Simulation summary

According to r2SCANh, barium silver niobium oxide (Ba7AgNb16O48) (Pm) has a unit cell volume (72 atoms) of 983.5 Å³. At the r²SCAN level, rubidium silver sulfide (RbAg3S2) (P-3m1) shows a unit cell volume of 173.9 Å³ and a number of formula units Z of 1. At the PET-OMat-S (machine-learned potential) level, Mn4S5O3 (Pm) (remark: not the ground state) shows a volume of the unit cell (12 atoms) of 194.3 Å³. According to r²SCAN, MgZr2Ag (P4mm) has a cell volume (Z = 1) of 84.96 Å³. According to PBE, CoSi2 (cobalt disilicide) (Cmce) has a unit cell volume of 303.3 Å³, a number of formula units Z of 8 and a volume per atom of 12.64 Å³. According to PBEsol+D3(BJ), barium strontium gold phosphide (BaSrAu2P2) (P-3m1) has a unit cell volume of 136.8 Å³ and a number of formula units Z of 1. According to PBEsol, SrPbW2Se8 (I-4) has a unit cell volume of 680.1 Å³, a number of formula units Z of 2 and a volume per atom of 28.34 Å³. According to r²SCAN, zirconium oxide (Zr4O) (Pm-3m) has a volume of the unit cell of 94.31 Å³ and a number of atoms in the cell of 5.